Calculated properties

HfIrGe (Pnma, orthorhombic) by r2SCAN meta-GGA => σ$_{abs}$/V for a small spherical nanoparticle in water at λ = 400–700 nm 11 μm²/μm³, σ$_{abs}$/V for a small spherical nanoparticle in water at λ = 700–1350 nm 3.5 μm²/μm³
DyHg$_2$ (P6/mmm, hexagonal) by r2SCAN meta-GGA => σ$_{abs}$/V for a small spherical nanoparticle in water at λ = 400–700 nm 18 μm²/μm³, σ$_{abs}$/V for a small spherical nanoparticle in water at λ = 700–1350 nm 6.0 μm²/μm³